| formula | space group | functional | result |
|---|---|---|---|
| L12-ordered CuAu3 | - | r2SCAN | volume of the conventional unit cell 64.76 Å³; number of atoms in the cell 4; volume per atom 16.19 Å³ |
| cubic YTe7 | Pm-3m | PBE | conventional cell volume 263.5 Å³; number of formula units Z 1; volume per atom 32.94 Å³ |
| tetragonal Nb4Pt3P8 | P-4m2 | PBE | unit cell volume (15 atoms) 234.3 Å³ |
| rhombohedral Hg5Mg2S7 | R-3m | r2SCAN | cell volume (hexagonal axes) 847.9 Å³; number of formula units Z 3 |
| calcite-type GaBO3 | - | r2SCAN+rVV10 | unit-cell volume (hexagonal axes, Z = 6) 255.3 Å³ |
| monoclinic Li2CrO3 | P2/c | r2SCAN+U | unit cell volume (24 atoms) 231.1 Å³ |
| tetragonal RbCaRu4SiAs3 | I4/mmm | r2SCAN | volume of the unit cell 808.4 Å³; number of atoms in the cell 40; volume per atom 20.21 Å³ |
| monoclinic Ho5CuS4 | C2/m | r2SCAN | unit cell volume (Z = 2) 419.8 Å³; volume per atom 20.99 Å³ |
| Cs5CuO2Te | P4/mmm | r2SCAN | volume of the unit cell (9 atoms) 340.2 Å³ |
| AlV3 | Fm-3m | LDA | cell volume 209.3 Å³; number of formula units Z 4; volume per atom 13.08 Å³ |
| cubic ZrRuRhSn | F-43m | r2SCAN | conventional cell volume 271.2 Å³; number of atoms in the cell 16; volume per atom 16.95 Å³ |
| rhombohedral Ga7Sb5As2 | R3m | LDA | cell volume V (hexagonal axes, 42 atoms) 1100 Å³; volume per atom 26.20 Å³ |